Computed values

Crystal; Symmetry; Method; Result
cubic Na3SbSe4; -; hybrid DFT (HSE06); "electronic permittivity 5.27; refractive index 2.30; birefringence 0.000; reflectance below the gap 0.155; electronic polarisability 28.7 Å³ per formula unit"
triclinic Co(N2H5)2(SO4)2; P-1, no. 2; r2SCAN+U+rVV10 and HSE06; "electronic permittivity 2.58; ionic permittivity 3.36; refractive index 1.60; birefringence 0.031; reflectance below the gap 0.054; electronic polarisability 17.2 Å³ per formula unit"